Mg3Ti2B10 [P6/mmm]
functional: r²SCAN with the coupling to phonons
r2SCAN Sommerfeld coefficient: 6.76 mJ/(mol K²)

tetragonal PtZnGe [P4_2/mmc, tetragonal]
functional: r²SCAN with the coupling to phonons
r2SCAN Sommerfeld coefficient: 4.85 mJ/(mol K²)

LiZrRuSn [F-43m]
functional: r²SCAN with the coupling to phonons
r2SCAN Sommerfeld coefficient: 24.72 mJ/(mol K²)

tetragonal LiSnSe2 [I4_1/amd, tetragonal]
functional: r²SCAN with the coupling to phonons
r2SCAN Sommerfeld coefficient: 3.46 mJ/(mol K²)

Y2B3C5 [Amm2]
functional: r²SCAN with the coupling to phonons
r2SCAN Sommerfeld coefficient: 7.29 mJ/(mol K²)

orthorhombic Ti3ON2 [Immm, orthorhombic]
functional: r²SCAN with the coupling to phonons
r2SCAN Sommerfeld coefficient: 12.32 mJ/(mol K²)

Na2PdH3 [Immm]
functional: r²SCAN with the coupling to phonons
r2SCAN Sommerfeld coefficient: 2.16 mJ/(mol K²)

rhombohedral CaSiH [R-3m, rhombohedral]
functional: r²SCAN with the coupling to phonons
r2SCAN Sommerfeld coefficient: 1.45 mJ/(mol K²)

cubic MgIrSb [F-43m, cubic]
functional: r²SCAN with the coupling to phonons
r2SCAN Sommerfeld coefficient: 6.34 mJ/(mol K²)

cubic SrCaRh4 [F-43m, cubic]
functional: r²SCAN with the coupling to phonons
r2SCAN Sommerfeld coefficient: 57.90 mJ/(mol K²)

CaYAl2Si2 [P-6m2]
functional: r²SCAN with the coupling to phonons
r2SCAN Sommerfeld coefficient: 7.47 mJ/(mol K²)

ErNb4C5 [R-3m]
functional: r²SCAN with the coupling to phonons
r2SCAN Sommerfeld coefficient: 15.13 mJ/(mol K²)

hexagonal Y4GaAlSi6 [P-6m2, hexagonal]
functional: r²SCAN with the coupling to phonons
r2SCAN Sommerfeld coefficient: 27.25 mJ/(mol K²)

SrPdSi3 [I4mm]
functional: r²SCAN with the coupling to phonons
r2SCAN Sommerfeld coefficient: 5.77 mJ/(mol K²)

Na3PtH4 [Pmmm]
functional: r²SCAN with the coupling to phonons
r2SCAN Sommerfeld coefficient: 1.61 mJ/(mol K²)

tetragonal Th2Ag [I4/mcm, tetragonal]
functional: r²SCAN with the coupling to phonons
r2SCAN Sommerfeld coefficient: 17.08 mJ/(mol K²)